Calculated properties

RuB2 in R-3m was studied in vdW-DF3-opt2, where its unit cell volume (hexagonal axes, Z = 3) equals 80.10 Å³.
NiRh2Te4 in Cm was studied in PBEsol, where its unit cell volume (14 atoms) equals 292.5 Å³.
Ta3NbC4 in I4/mmm was studied in r2SCAN, where its unit cell volume (16 atoms) equals 178.3 Å³.
CaMg2AsBi in P3m1 was studied in PET-OMat-S+D3(BJ) (machine-learned potential), where its unit cell volume equals 129.2 Å³ and its number of atoms in the cell equals 5.
K3BP2 in C2/c was studied in PBEsol, where its unit cell volume equals 674.2 Å³ and its number of formula units Z equals 4.
Lu2O3 in R-3c was studied in r2SCAN, where its unit cell volume (hexagonal axes, 30 atoms) equals 411.9 Å³.
Within PBE, Ga4AsSb3 in P-4m2 is found to have a unit cell volume (8 atoms) of 227.7 Å³.
Within r2SCAN, TiZnAl in Imma is found to have a unit cell volume of 182.6 Å³ and a number of formula units Z of 4.
SrHSeBr in P63mc was studied in PBEsol, where its unit cell volume equals 214.6 Å³ and its number of formula units Z equals 2.
germanium disulphide in P6222 was studied in r²SCAN+rVV10, where its unit cell volume (Z = 6) equals 524.2 Å³.
Within r²SCAN+rVV10, PbZrCl2 in P-3m1 is found to have a unit cell volume (Z = 2) of 196.3 Å³ and a volume per atom of 24.54 Å³.
HfZrTa2Ge2 in I4mm was studied in HSE06, where its unit cell volume (12 atoms) equals 220.9 Å³.
BaW6O18 in P6mm was studied in PET-MAD-S 1.6 (machine-learned potential), where its unit cell volume (Z = 1) equals 358.7 Å³.
Within MACE-MPA-0 (machine-learned potential), BaCaRu2O6 in Pmn21 is found to have a unit cell volume of 253.6 Å³, a number of formula units Z of 2 and a volume per atom of 12.68 Å³.
Within SG4, TaNbFe in Imma is found to have a unit cell volume (12 atoms) of 183.0 Å³.
Within PBE, TiTa in Cmmm is found to have a unit cell volume (Z = 2) of 70.69 Å³.